Simulation summary

crystal & symmetry & functional & remark & result \\
\hline
Hf2NbN3 & P-3m1 & PET-MAD-S 1.6 (machine-learned potential) & - & cell volume 68.41 Å³; number of formula units Z 1 \\
cubic double perovskite lead magnesium tungstate & - & r2SCAN & - & cell volume 506.4 Å³; number of atoms in the cell 40; volume per atom 12.66 Å³ \\
Sm2Tc2O6N & I41md & r2SCAN & - & cell volume (44 atoms) 557.0 Å³ \\
FeSb2 (iron diantimonide) & Fmmm & PBE & not the ground state & unit-cell volume (Z = 8) 488.1 Å³; volume per atom 20.34 Å³ \\